First-principles data

KBeVTe3 (P21/m) / HSE06 / calculated minimum direct band gap 0.37 eV
MnPd2O6 (P-31m) / r2SCAN+rVV10 / specific isochoric heat capacity cv at T = 298 K 0.430 J/g·K
SrLaPt6P2 (P-4m2), (201) surface / RPBE / oxygen adsorption energy calculated with the RPBE functional 0.23 eV / RPBE Ead(CO) -1.16 eV / RPBE adsorption energy of O relative to that of CO 1.39 eV
lanthanum copper plutonium sulfide (LaCuPuS4) (P-1, triclinic) / r2SCAN / valence-band effective DOS at 300 K 2.7e+20 per cm³ / energy separation to the next valence band of the same spin 0.02 eV / separation of the valence-band edges of the two spin channels 0.35 eV
Ba4TbSbO8 (Cmmm, orthorhombic) / r2SCAN / mean atomic volume 17.2 A^3/atom
Pd6Cu2Si (P42/mnm) / r2SCAN / palladium 4d density of states at the Fermi energy per eV per palladium atom 0.24 / copper 3d density of states at the Fermi energy per eV per copper atom 0.13 / silicon 3p density of states at the Fermi energy per eV per silicon atom 0.18
Li2In2GeS6 (Cc), on the r2SCAN structure / DD-r2SCANH with spin-orbit coupling / calculated minimum direct band gap 3.79 eV; vs measured: band gap = 3.45 eV
delafossite CuRhO2 (R-3m), neutral O vacancy, O-rich / r2SCAN / ΔEf 3.21 eV
KCuHfS3 (Cmcm), holes / r2SCAN + spin-orbit coupling (remark: The undoped crystal's own electrons and holes change the coefficient by 10 μV/K or more up to 10¹⁸ per cm³ at 900 K, and the second set's often at heavier doping and lower temperature too. Those values hang on the gap, and on giving electrons and holes the same relaxation time. r2SCAN usually makes a gap too narrow. HSE06 gives these bands a gap of 1.64 eV) / Seebeck coefficient at 300 K and a carrier concentration of 1e+18 cm⁻³ 534 uV/K / Seebeck coefficient at 300 K and a carrier concentration of 1e+19 cm⁻³ 336 uV/K / Seebeck coefficient at 300 K and a carrier concentration of 1e+20 cm⁻³ 148 uV/K / Seebeck coefficient at 300 K and a carrier concentration of 1e+21 cm⁻³ 26 uV/K
LiBO2 (Cc) / AFQMC / cohesive energy (E_coh) 5.875 eV per atom
intermetallic La6Ir3Au2 (C2/m, monoclinic) / r2SCAN / lanthanum 5d occupation number per atom 2.0 / occupied La 5d band center relative to the Fermi level -2.46 eV / lanthanum 4f occupation number per atom 0.2 / occupied La 4f band center relative to the Fermi level -2.35 eV / iridium 5d occupation number per atom 8.0 / occupied Ir 5d band center relative to the Fermi level -2.64 eV
intermetallic LaAgSn2 (Cmcm, orthorhombic) / r2SCAN / resistivity × MFP, worst axis 26.6 ×10⁻¹⁶ Ω m²
bismuth tungsten oxide (Bi4W3O15) (Ima2, orthorhombic) / r2SCAN / formation energy -1.93 eV per atom
C14 W2Co3Si / r2SCAN / rigidity modulus 175 GPa / modulus of elasticity in tension 443 GPa
NaVSi2O6 (C2/c) / r2SCAN / cohesive energy 6.03 eV per atom
lithium copper arsenide (Li2CuAs) (P63/mmc, hexagonal) / r2SCAN + spin-orbit coupling (remark: The undoped crystal's own electrons and holes change the coefficient by 10 μV/K or more up to 10²¹ per cm³ at 300 K, up to 10²¹ at 600 K and up to 10²¹ at 900 K, and the second set's often at heavier doping and lower temperature too. Those values hang on the overlap, and on giving electrons and holes the same relaxation time. r2SCAN can close a real gap. HSE06 gives these bands no gap) / 300 K thermoelectric power (TEP) without doping 23 uV/K / 600 K thermoelectric power (TEP) without doping 35 uV/K / 900 K thermoelectric power (TEP) without doping 39 uV/K
tin selenide (Sn5Se4) (P21/c, monoclinic), compare: mixture / LDA / volume in the local-density approximation 26.80 A^3/atom / energy of formation ΔEf (DFT-LDA) -0.289 eV per atom
Ti3Nb2Co2 (C2/m) / r2SCAN / magnetic ordering (Curie) temperature 67 K / mean-field ordering temperature 108 K / ΘCW 108 K / bandwidth of the spin-wave dispersion 178 meV
Ba3O2F (Immm, orthorhombic) / r2SCAN / mean Bader basin volume V_Bader of Ba 26.3 Å³ / mean Bader basin volume V_Bader of O 16.7 Å³ / mean Bader basin volume V_Bader of F 14.7 Å³
Pnma YScO3(100) on C2/c Y2MoO6(010) / r2SCAN+rVV10 / work per unit area to separate the interface into two free surfaces 2.05 J m⁻² / shortest interfacial contact distance 2.02 Å / interface dipole (ID) -0.55 eV
CsGdMnSe3 (Cmcm) / r2SCAN+rVV10 / F_vib including zero-point energy at 50 K 21 meV per atom / F_vib including zero-point energy at 100 K 15 meV per atom / F_vib including zero-point energy at 200 K -12 meV per atom / F_vib including zero-point energy at 298 K -51 meV per atom / F_vib including zero-point energy at 600 K -213 meV per atom / F_vib including zero-point energy at 1000 K -488 meV per atom
TlCeSiS4 (P-1) / r2SCAN+rVV10 / minimum silicon–sulfur bond distance d_min 2.10 Å / minimum cerium–sulfur bond distance d_min 2.85 Å / minimum thallium–sulfur bond distance d_min 3.26 Å
potassium hexaiodotechnetate(IV) (P21/c, monoclinic) / r2SCAN+rVV10 / B0 14 GPa
Y5Ge3 (P63/mcm) / r2SCAN / net spin moment 0.00 Bohr magnetons per atom